CaBe2As2 (calcium beryllium arsenide) [C2/m] by PBE => unit-cell volume (10 atoms) 177.8 Å³
RbScTe2 (rubidium scandium telluride) [P6_3/mmc] by LDA => unit-cell volume 251.2 Å³, number of formula units Z 2